Calculations on Pb2UO5 (P2/m) with r²SCAN yield a unit cell volume (Z = 2) of 260.5 Å³.